Calculated properties

Ga3Mg6Si2Ge in C2 by DFT (PBEsol) → mean distance from Si to its 9 nearest neighbours 2.779 Å, mean distance from Ge to its 9 nearest neighbours 2.806 Å